First-principles data

According to r2SCAN+U and HSE06, Ni3TeO6 (nickel orthotellurate) (space group R3, rhombohedral) has a max. thickness-shear k² of 1.2 %, a thin-film piezo coefficient e31f (max.) of 0.29 C/m2 and a (e31,f²/ε)_max of 1.1 GPa.

At the r2SCAN level, Pr3Sb5O12 (space group I-43m, cubic) shows a max. thickness-shear k² of 1.0 %, a thin-film piezo coefficient e31f (max.) of 0.29 C/m2 and a (e31,f²/ε)_max of 0.47 GPa.

At the r2SCAN+U and HSE06 level, ScCrV2O6 (space group P1, triclinic) shows a max. thickness-shear k² of 5.6 %, a thin-film piezo coefficient e31f (max.) of 1.18 C/m2 and a (e31,f²/ε)_max of 10.6 GPa.

At the r2SCAN and HSE06 level, CuMg2TeO6 (space group P1, triclinic) shows a max. thickness-shear k² of 15.8 %, a thin-film piezo coefficient e31f (max.) of 1.40 C/m2 and a (e31,f²/ε)_max of 17.6 GPa.

At the r2SCAN+rVV10 and r2SCAN level, CaSb2F12 (space group C2, monoclinic) shows a max. thickness-shear k² of 3.5 %, a thin-film piezo coefficient e31f (max.) of 0.17 C/m2 and a (e31,f²/ε)_max of 0.79 GPa.

According to r2SCAN+rVV10 and r2SCAN, Ba2GeTe4 (space group Ama2, orthorhombic) has a max. thickness-shear k² of 16.3 %, a thin-film piezo coefficient e31f (max.) of 0.69 C/m2 and a (e31,f²/ε)_max of 4.1 GPa.

At the r2SCAN and HSE06 level, Gd3FeAlS7 (space group P63, hexagonal) shows a max. thickness-shear k² of 4.4 %, a thin-film piezo coefficient e31f (max.) of 0.49 C/m2 and a (e31,f²/ε)_max of 1.7 GPa.

According to r2SCAN, ordered MgSe0.5S0.5 (space group P-4m2, tetragonal) has a max. thickness-shear k² of 4.0 %, a thin-film piezo coefficient e31f (max.) of 0.27 C/m2 and a (e31,f²/ε)_max of 1.2 GPa.

According to r2SCAN, YBi(PO4)2 (space group I-4m2, tetragonal) has a max. thickness-shear k² of 3.5 %, a thin-film piezo coefficient e31f (max.) of 0.68 C/m2 and a (e31,f²/ε)_max of 3.8 GPa.

According to r2SCAN+rVV10 and r2SCAN, Al2Te5 (space group Cmc21, orthorhombic) has a max. thickness-shear k² of 18.8 %, a thin-film piezo coefficient e31f (max.) of 1.09 C/m2 and a (e31,f²/ε)_max of 3.1 GPa.

According to r2SCAN+rVV10 and r2SCAN, WMo3Se2S6 (space group P3m1, trigonal) has a max. thickness-shear k² of 0.0 %, a thin-film piezo coefficient e31f (max.) of 0.06 C/m2 and a (e31,f²/ε)_max of 0.03 GPa.

According to r2SCAN, Sm(HCO2)3 (samarium(III) formate) (space group R3m, rhombohedral) has a max. thickness-shear k² of 3.7 %, a thin-film piezo coefficient e31f (max.) of 0.38 C/m2 and a (e31,f²/ε)_max of 2.1 GPa.

According to r2SCAN+U and HSE06, ZnMnF4 (space group Pnc2, orthorhombic) has a max. thickness-shear k² of 5.5 %, a thin-film piezo coefficient e31f (max.) of 0.33 C/m2 and a (e31,f²/ε)_max of 1.5 GPa.

At the r2SCAN+U and HSE06 level, MnScO3 (space group P63cm, hexagonal) shows a max. thickness-shear k² of 0.7 %, a thin-film piezo coefficient e31f (max.) of 0.37 C/m2 and a (e31,f²/ε)_max of 1.0 GPa.

According to r2SCAN+U and HSE06, FeV(P2O7)2 (space group P1, triclinic) has a max. thickness-shear k² of 1.3 %, a thin-film piezo coefficient e31f (max.) of 0.41 C/m2 and a (e31,f²/ε)_max of 1.2 GPa.

At the r2SCAN+rVV10 and r2SCAN level, CaLaAsTe (space group R3m, rhombohedral) shows a max. thickness-shear k² of 0.3 %, a thin-film piezo coefficient e31f (max.) of 0.17 C/m2 and a (e31,f²/ε)_max of 0.18 GPa.

According to r2SCAN+rVV10 and r2SCAN, ordered ZnTe0.8S0.2 (space group Imm2, orthorhombic) has a max. thickness-shear k² of 0.1 %, a thin-film piezo coefficient e31f (max.) of 0.06 C/m2 and a (e31,f²/ε)_max of 0 GPa.

According to r2SCAN, wurtzite zinc(II) sulfide (space group P63mc, hexagonal) has a max. thickness-shear k² of 0.6 %, a thin-film piezo coefficient e31f (max.) of 0.20 C/m2 and a (e31,f²/ε)_max of 0.5 GPa.

According to r2SCAN, Cu2MgSiSe4 (space group I-42m, tetragonal) has a max. thickness-shear k² of 0.6 %, a thin-film piezo coefficient e31f (max.) of 0.16 C/m2 and a (e31,f²/ε)_max of 0.3 GPa.

At the r2SCAN level, Sr3La(CN2)2F5 (space group Cm, monoclinic) shows a max. thickness-shear k² of 9.2 %, a thin-film piezo coefficient e31f (max.) of 0.62 C/m2 and a (e31,f²/ε)_max of 3.5 GPa.

At the r2SCAN+rVV10 and r2SCAN level, ordered Cd0.75Zn0.25Te (space group I-42m, tetragonal) shows a max. thickness-shear k² of 0.2 %, a thin-film piezo coefficient e31f (max.) of 0.07 C/m2 and a (e31,f²/ε)_max of 0.1 GPa.

According to r2SCAN+rVV10 and r2SCAN, MgInGaSe4 (space group I-4, tetragonal) has a max. thickness-shear k² of 2.3 %, a thin-film piezo coefficient e31f (max.) of 0.23 C/m2 and a (e31,f²/ε)_max of 0.62 GPa.

According to r2SCAN, CsClO3 (cesium chlorate) (space group R3m, rhombohedral) has a max. thickness-shear k² of 2.1 %, a thin-film piezo coefficient e31f (max.) of 0.07 C/m2 and a (e31,f²/ε)_max of 0.1 GPa.

At the r2SCAN+rVV10 and r2SCAN level, SrBr2·6H2O (space group P321, trigonal) shows a max. thickness-shear k² of 0.1 %, a thin-film piezo coefficient e31f (max.) of 0.04 C/m2 and a (e31,f²/ε)_max of 0.03 GPa.

According to r2SCAN, ZnO (zinc(II) oxide) (space group P3m1, trigonal) has a max. thickness-shear k² of 12.7 %, a thin-film piezo coefficient e31f (max.) of 1.07 C/m2 and a (e31,f²/ε)_max of 12.8 GPa.